Computed values

Ti4GaC2P [P-6m2] by r²SCAN -> C11 308 GPa, C12 83.2 GPa, C13 99.9 GPa, C33 303 GPa, C44 132 GPa
monoclinic C$_{10}$H$_{10}$ClNO$_{4}$ [P2$_{1}$/m] by r2SCAN+rVV10 -> C44 8.2 GPa, C55 6.0 GPa, C66 6.0 GPa, C15 1.2 GPa, C25 3.4 GPa, C35 2.9 GPa
tetragonal YTi$_{4}$Ru$_{5}$ [P4/mmm] by r²SCAN -> C11 386 GPa, C12 101 GPa, C13 107 GPa, C33 363 GPa, C44 70.9 GPa, C66 74.3 GPa
triclinic C$_{14}$H$_{12}$O$_{4}$ [P-1] by r2SCAN+rVV10 -> C11 21.5 GPa, C12 14.2 GPa, C13 16.7 GPa, C22 24.8 GPa, C23 26.3 GPa, C33 58.8 GPa
monoclinic ZnTeO$_{4}$ [P2/c] by r²SCAN -> C11 223 GPa, C12 107 GPa, C13 116 GPa, C22 218 GPa, C23 106 GPa, C33 307 GPa
BaAuSn [P-6m2] by r²SCAN -> C11 90.8 GPa, C12 42.2 GPa, C13 36.8 GPa, C33 33.7 GPa, C44 21.5 GPa
ScPd2AgGa2 [P-3m1] by r²SCAN -> C11 221 GPa, C12 111 GPa, C13 84.6 GPa, C33 137 GPa, C44 38.7 GPa, C14 23.7 GPa
orthorhombic Sc$_{5}$ZrRu$_{6}$ [Immm] by r²SCAN -> C44 49.3 GPa, C55 97.0 GPa, C66 49.5 GPa
orthorhombic Ti$_{3}$RuO$_{8}$ [Immm] by r²SCAN -> C44 44.3 GPa, C55 127 GPa, C66 112 GPa
monoclinic La$_{2}$Co$_{2}$Al [C2/c] by r²SCAN -> C11 93.4 GPa, C12 49.6 GPa, C13 54.9 GPa, C22 76.2 GPa, C23 48.7 GPa, C33 92.7 GPa
monoclinic CrSbTe$_{4}$ [C2/m] by r2SCAN+rVV10 -> C44 26.2 GPa, C55 21.1 GPa, C66 6.1 GPa, C15 -17.0 GPa, C25 5.6 GPa, C35 -14.6 GPa
monoclinic C$_{5}$H$_{9}$NO$_{2}$PbS [P2$_{1}$] by r2SCAN+rVV10 -> C46 0.1 GPa